Calculations on orthorhombic MgZr4N5 in Immm (ε_biax = -1.5% in the (001) plane) with r2SCAN meta-GGA yield a longest center-to-vertex distance in the Mg coordination polyhedron of 2.262 Å and a lattice strain Δd/d0 of the (001) planes of 0.937 %.